We ran optB88-vdW on V3Zn in Pm-3m (↑↓↑↓ spin stacking of (111) planes) (remark: doubtful: it includes the strain energy of another functional's geometry) and found that its energy relative to the ferromagnetically initialized configuration is 1.22 meV per V atom.